First-principles data

Q: What does r²SCAN+rVV10 give for trigonal AuPd2Te6 (P-31m, trigonal)?
A: The C11 is 117 GPa, the C12 is 44.9 GPa, the C13 is 46.9 GPa, the C33 is 82.2 GPa, the C44 is 31.6 GPa and the C15 is 19.5 GPa.

Q: What does r²SCAN+rVV10 give for C4H22Cl3NdO10 (P-1)?
A: The number of electrons in occupied 2p states per O atom is 4.9, the barycentre of the filled part of the O 2p band referenced to the valence band edge E_v is -3.88 eV, the number of electrons in occupied 3p states per Cl atom is 5.6 and the barycentre of the filled part of the Cl 3p band referenced to the valence band edge E_v is -0.81 eV.

Q: What does r²SCAN give for Sr8Rh3NbO16 (I-42m)?
A: The mean Bader effective charge Q_B of Sr is 1.60 e, the mean Bader effective charge Q_B of Rh is 1.53 e, the mean Bader effective charge Q_B of Nb is 2.77 e and the mean Bader effective charge Q_B of O is -1.26 e.

Q: What does r²SCAN give for the 119Sn Mössbauer resonance in hexagonal SnZnNd (P6_3/mmc, hexagonal)?
A: The Sn isomer shift δ (vs. CaSnO3 or SnO2) is 1.73 mm/s, the Sn Mössbauer ΔE_Q is 0.42 mm/s, the electric field gradient (EFG) V_zz at tin nuclei is -5.08 ×10²¹ V/m² and the (V_xx − V_yy)/V_zz at the Sn site is 0.00.

Task: estimate the r²SCAN+rVV10 result for oxammite ((NH4)2C2O4·H2O).
Answer: mean phonon frequency ⟨ω⟩ for C atoms 952 cm⁻¹, mean phonon frequency ⟨ω⟩ for H atoms 1734 cm⁻¹, mean phonon frequency ⟨ω⟩ for O atoms 456 cm⁻¹ and mean phonon frequency ⟨ω⟩ for N atoms 628 cm⁻¹

Task: estimate the r²SCAN result for orthorhombic Ga3Sr2Ge4 (Cmce, orthorhombic).
Answer: average Bader volume of Sr 18.6 Å3, average Bader volume of Ga 18.6 Å3 and average Bader volume of Ge 25.2 Å3

Q: What does r²SCAN+rVV10 give for tetragonal SnGa2MgAs4 (I-42m, tetragonal)?
A: The C11 is 91.0 GPa, the C12 is 49.1 GPa, the C13 is 48.9 GPa, the C33 is 98.0 GPa, the C44 is 42.4 GPa and the C66 is 44.1 GPa.

Task: estimate the r²SCAN result for Li2BaAl2O2N2 (P42/m).
Answer: formation enthalpy -1.97 eV atom⁻¹

Task: estimate the r²SCAN result for orthorhombic Al3Cu2FeZr2Sc (Amm2, orthorhombic).
Answer: Sc 3d contribution to N(E_F) in states per eV per Sc atom 0.66, Zr 4d contribution to N(E_F) in states per eV per Zr atom 0.82, Fe 3d contribution to N(E_F) in states per eV per Fe atom 1.00, Cu 3d contribution to N(E_F) in states per eV per Cu atom 0.11 and Al 3p contribution to N(E_F) in states per eV per Al atom 0.29

Q: What does r²SCAN+rVV10 give for the (001) surface plane of tetragonal GaInCuAgTe4 (I-4, tetragonal) (terminated by a half layer of CuIn, with 2 Te beneath, from the bulk band edges)?
A: The VBM depth below vacuum is 4.74 eV.

Task: estimate the r²SCAN+rVV10 result for rhombohedral VAl2S4 (R-3m, rhombohedral).
Answer: maximum local magnetic moment 2.28 Bohr magnetons and energy of the lowest non-ferromagnetic order relative to the ferromagnetic state -112 meV per magnetic atom

Q: What does SevenNet-l3i5 (machine-learned potential) give for UWB4 (Cmmm)?
A: The formation enthalpy is -0.52 eV atom⁻¹.

Q: What does r²SCAN give for the (001) surface plane of tetragonal Ga3Cd2Ni4 (I4/mmm, tetragonal) (non-spin-polarized)?
A: The E_surf is 0.75 J/m2.

Task: estimate the r²SCAN+rVV10 with HSE06 band edges result for the cubic Cu3Au(111)/trigonal PtS2(0001) interface (remark: this method failed a lab check: a barrier's change between two metals on one substrate).
Answer: E_c − E_F at the interface 0.53 eV and E_F − E_v at the interface 0.67 eV

Q: What does r²SCAN+rVV10 with HSE06 band edges give for P21/c La2SiO5(100) on P42/mnm SnO2(110), fit 2?
A: The valence band discontinuity ΔE_v (positive if higher in La2SiO5) is 0.680 eV and the conduction band discontinuity ΔE_c (positive if higher in La2SiO5) is 4.07 eV.

In experiments on unstrained CdTeMoO6 (tetragonal, P-421m), the band gap is 3.59 eV.
Task: estimate the HSE06 result for CdTeMoO6 (P-421m) (+3% uniaxial strain along [110], other dimensions held).
Answer: calculated smallest valence-to-conduction band gap at the same k-point 4.447 eV

Q: What does r²SCAN+rVV10 with HSE06 band edges give for C on the P site (C_P) in trigonal Mg2BaP2 (P-3m1, trigonal) (under the most favorable growth conditions for the defect)?
A: The defect formation energy ΔH_D,q (q = +2, E_F = E_V) is 2.96 eV, the defect formation energy ΔH_D,q (q = +1, E_F = E_V) is 2.26 eV, the defect formation energy ΔH_D,q (q = 0, E_F = E_V) is 2.48 eV and the defect formation energy ΔH_D,q (q = -1, E_F = E_V) is 3.28 eV.

Q: What does HSE06 give for rhombohedral KInC2O6 (R-3, rhombohedral)?
A: The calculated band-gap energy is 5.40 eV.

Task: estimate the r²SCAN+rVV10 with HSE06 band edges result for Cr on the Mg site (Cr_Mg) in cubic HgMg3Se4 (P-43m, cubic) (under the most favorable growth conditions for the defect).
Answer: midgap formation energy 1.30 eV

Q: What does r²SCAN give for the (001) surface plane of monoclinic CaRbPO4 (P2_1/m, monoclinic)?
A: The VBM depth below vacuum is 4.39 eV.

Q: What does r²SCAN+rVV10 give for the (100) surface of BaSb3 (C2/m)?
A: The E_surf is 0.57 J/m2.

Q: What does r²SCAN+rVV10 give for Si25.4Y16.2O25.1N33.3 glass (remark: a learned potential made the glass)?
A: The minimum thermal conductivity at room temperature (Cahill-Pohl model) is 1.2 W/mK, the κ_min (Cahill-Pohl, high-T limit) is 1.5 W/mK, the P-wave velocity V_P is 6.89 km s⁻¹ and the transverse sound velocity v_t is 3.70 km s⁻¹.

Task: estimate the r²SCAN+U result for orthorhombic CoTlCs2F6 (Immm, orthorhombic).
Answer: electric field gradient (EFG) V_zz at cesium nuclei 0.73 ×10²¹ V/m², (V_xx − V_yy)/V_zz at the Cs site 0.96, Cs quadrupolar coupling magnitude 0.061 MHz, maximum cesium nuclear quadrupole resonance (NQR) frequency 0.012 MHz, electric field gradient (EFG) V_zz at thallium nuclei -1.87 ×10²¹ V/m² and (V_xx − V_yy)/V_zz at the Tl site 0.50

Task: estimate the r²SCAN+SOC result for tetragonal Zn8Co4Zr (I4/mmm, tetragonal).
Answer: orbital moment per Co atom (M ∥ c) 0.070 Bohr magnetons and cobalt orbital moment m_orb for S ∥ a 0.068 Bohr magnetons

Task: estimate the r²SCAN result for MgZr3Co4 (R-3m).
Answer: volume-specific absorption cross-section σ_abs/V of a small sphere in H₂O (400–700 nm) 10 μm²/μm³ and volume-specific absorption cross-section σ_abs/V of a small sphere in H₂O (700–1350 nm) 5.7 μm²/μm³

Task: estimate the r²SCAN+rVV10 result for orthorhombic Cd5Rb2As4 (Cmcm, orthorhombic).
Answer: shear modulus 18.3 GPa, Young modulus 48.1 GPa, ν 0.32, density ρ 5.84 g/cm^3, bulk modulus (K) 43.2 GPa and A^U 0.91

Q: What does r²SCAN give for tetragonal Al2LaSr2O7 (I4/mmm, tetragonal)?
A: The real dielectric function ε_1(633 nm) is 1.5 and the imaginary part of the dielectric function at 633 nm is 0.77.

Q: What does r²SCAN+rVV10 give for TmH2Cl (R-3m) (remark: 4f levels left out)?
A: The E_above_hull is 0.0 meV atom⁻¹ and the density ρ is 6.32 g/cm^3.

Task: estimate the r²SCAN result for cubic Mn4LaSb12 (Im-3, cubic).
Answer: average Bader volume of La 24.6 Å3, average Bader volume of Mn 13.7 Å3 and average Bader volume of Sb 29.9 Å3

Task: estimate the r²SCAN result for Ca4BiAsO (I4mm).
Answer: ordinary refractive index 2.803 and n_c 2.711

Q: What does PET-MAD-S 1.6 (machine-learned potential) give for tetragonal AgCsPo (P4/nmm, tetragonal)?
A: The V/N is 38.0 Å3/atom.

Q: What does r²SCAN+rVV10 with HSE06 band edges give for Ga on In's site in luzonite-type In3GaAs4 (P-43m) (in the growth that favours it most)?
A: The midgap formation energy is 0.07 eV.